Calculated properties

Crystal & Symmetry & Case & Method & Remark & Magnetic moment [μB per atom] & expt. \\
\hline
Ti$_5$Re$_3$Ru & I4mm & - & DFT-r2SCAN & the magnetic order is undecided & 0.1 & - \\
CrNi$_9$Ga$_2$ & P4/mmm & - & DFT-r2SCAN & - & 0.1 & - \\
Al6Ge5 & R-3c & - & DFT-r2SCAN & - & 0.0 & - \\
CoPtNi2Al4 & P4mm & (110) surface, 6.1 Å film & DFT-r2SCAN & - & 0.1 & - \\
Na$_2$NiSnO$_4$ & P2/m & spiral order, spins rotating in 120° steps & PBEsol+U & - & 0.0 & - \\
LuFeNO & P4/mmm & up-down-up-down spin configuration & DFT (LDA) & - & 0.0 & - \\
normal spinel MgAl$_2$O$_4$ & - & - & r2SCAN0 & - & 0.0 & - \\
KReBr$_6$ & R$\bar{3}$ & (0001) plane strained biaxially by -3% & revTPSS & - & 0.2 & - \\
Fe$_2$CoNi$_4$ & I4/mmm & (110) facet, 7.0-Å-thick slab & DFT-r2SCAN & - & 1.6 & - \\
Sc$_2$SiTe & R$\bar{3}$m & - & DFT-HSE06 & - & 0.0 & - \\
SrRh$_2$O$_6$ & P$\bar{3}$1m & (11$\bar{2}$0) facet, 10.4-Å-thick slab & DFT-r2SCAN & - & 0.2 & - \\
Ag$_2$NiO$_3$ & Cm & - & DFT-r2SCAN & - & 0.0 & - \\
normal spinel Mg$_2$TiO$_4$ & Fd$\bar{3}$m & - & r2SCAN+U & - & 0.0 & - \\
Heusler Ni$_2$MnSb & Fm$\bar{3}$m & - & DFT-r2SCAN & - & 1.1 & saturation moment per atom 0.825 μB \\
TiSbO$_2$ & Cmc2$_1$ & - & r2SCAN+U+rVV10 & - & 0.0 & - \\
V$_3$Se$_2$Te$_4$ & P3m1 & - & DFT (LDA) & doubtful: the smearing may have much effect on the result & 0.2 & - \\
Fe$_5$AsN$_4$ & I$\bar{4}$ & - & r2SCAN+rVV10 & - & 0.0 & - \\
ludwigite-type Ni$_2$GaO$_2$(BO$_3$) & - & - & r2SCAN+U & - & 0.0 & - \\
VWCr$_2$ & P4/nmm & - & DFT-r2SCAN & - & 0.0 & - \\
VPt$_3$ & P6$_3$/mmc & magnetic ordering: ferromagnetic & PBEsol+SOC & - & 0.1 & VPt3 (Cu3Au type, Pm-3m): saturation moment per atom 0.0253 μB (atomically ordered) \\
magnetite (Fe$_3$O$_4$) & Fd$\bar{3}$m & - & DFT-r2SCAN & - & 0.6 & saturation moment per atom 0.57 μB (magnetite, approximate value) \\
weberite-type Gd$_3$NbO$_7$ & C222$_1$ & - & DFT-PBEsol & - & 1.9 & - \\
defect chalcopyrite CdGa$_2$Se$_4$ & - & - & DFT-r2SCAN & - & 0.0 & - \\
BiGa$_2$O$_5$ & P4/nmm & - & r2SCAN+rVV10 & the magnetic order is undecided & 0.1 & - \\
Hf$_3$Fe$_2$Si$_3$ & Cmcm & - & DFT-r2SCAN & - & 0.0 & - \\
Mn$_4$NiC$_2$As & P$\bar{6}$m2 & (11$\bar{2}$0) plane strained biaxially by +0.8% & DFT-r2SCAN & - & 1.4 & - \\
LaCoAg & Pmma & - & DFT-r2SCAN & - & 0.0 & - \\
ZrNb$_2$MoAs$_4$ & Pm & - & DFT-r2SCAN & - & 0.0 & - \\
Rb3W2Cl9 & P63/mmc & - & r2SCAN+U+rVV10 & - & 0.0 & - \\
Co$_5$PtTe$_{12}$ & C2/m & - & r2SCAN+rVV10 & - & 0.0 & - \\
CuTiSbS$_4$ & P2$_1$/m & - & r2SCAN+rVV10 & - & 0.0 & - \\
RuCo2NiAl4 & P4/mmm & +2.4% biaxial strain in the (100) plane & DFT-HSE06 & - & 0.2 & - \\